Computed values

r2SCAN meta-GGA run on a-CoNiTa (atomic ratio Co:Ni:Ta = 61:29:10) (remark: a learned potential made the glass; some cells are partly ordered; this method failed its lab check) finished: vibrational thermal conductivity at 300 K = 0.83 W/(m K)
r2SCAN meta-GGA run on a-CoCuNbTiZr (atomic ratio Co:Cu:Nb:Ti:Zr = 25:18.8:18.8:18.8:18.8) (remark: a learned potential made the glass; this method failed its lab check) finished: vibrational thermal conductivity at 300 K = 0.71 W/(m K)
r2SCAN meta-GGA run on amorphous Fe30Co27Cr27Nb16 (remark: a learned potential made the glass; some cells are partly ordered; this method failed its lab check) finished: vibrational thermal conductivity at 300 K = 0.82 W/(m K)